DFT results

- NiMg<sub>30</sub>BiO<sub>32</sub> (Pmmm): r2SCAN+U site moments (Ni) 0.93 μB
- GaAuBa<sub>4</sub> (P4/mmm): r2SCAN+rVV10 site moments (Au) 0.03 μB, site moments (Ga) 0.18 μB
- NiUP<sub>2</sub> (I4/mmm): r2SCAN site moments (U) 1.86 μB, site moments (Ni) -0.47 μB
- BaSrGa2 (Amm2): r2SCAN site moments (Ba) 0.04 μB
- CeRuGeH2 (Cmcm): r2SCAN site moments (Ce) 0.77 μB
- In<sub>3</sub>Pt<sub>12</sub>W (P4/mmm): r2SCAN site moments (W) 0.14 μB
- MnFeCo2 (P4/mmm): r2SCAN site moments (Mn) 3.12 μB, site moments (Fe) 3.02 μB, site moments (Co) 1.69 μB
- TlMnSn2Cl8 (P-1): r2SCAN+U+rVV10 site moments (Mn) 3.77 μB
- Y<sub>5</sub>La<sub>4</sub> (I4/mmm): r2SCAN site moments (La) -0.07 μB
- MoCrHgF<sub>6</sub> (P-31c): r2SCAN+U site moments (Cr) 2.43 μB, site moments (Mo) 1.77 μB, site moments (F) 0.04 μB
- OsPa<sub>3</sub>Cs<sub>2</sub>O<sub>12</sub> (R-3m): r2SCAN site moments (Os) 0.40 μB
- Ni<sub>6</sub>CrMg (P4/mmm): r2SCAN site moments (Cr) 2.31 μB
- VBeNaSe<sub>3</sub> (Cmcm): r2SCAN site moments (V) 1.85 μB
- ZnNi<sub>5</sub> (C2/m): r2SCAN site moments (Zn) -0.04 μB
- Na3PuBr6 (#146): r2SCAN+U site moments (Pu) 4.81 μB
- K3La3PuO8 (R-3m): r2SCAN site moments (Pu) 3.56 μB
- Rh<sub>9</sub>CrV<sub>2</sub> (P4/mmm): r2SCAN site moments (V) 0.13 μB, site moments (Cr) 2.69 μB
- NaPuO<sub>5</sub>As (C2/c): r2SCAN site moments (Pu) 3.47 μB
- PuGa (Immm): r2SCAN site moments (Ga) -0.09 μB
- IrFeO<sub>4</sub> (P2/c): r2SCAN+U site moments (Fe) 3.87 μB, site moments (Ir) -0.59 μB
- Fe4Co8Ga3Si (R-3m): r2SCAN site moments (Si) -0.04 μB
- In<sub>4</sub>CuRhEu<sub>2</sub> (Amm2): r2SCAN site moments (Rh) -0.11 μB
- CeLa<sub>2</sub>P<sub>3</sub> (P-3m1): r2SCAN+rVV10 site moments (Ce) 0.81 μB
- NiMgY<sub>4</sub> (F-43m): r2SCAN site moments (Mg) 0.04 μB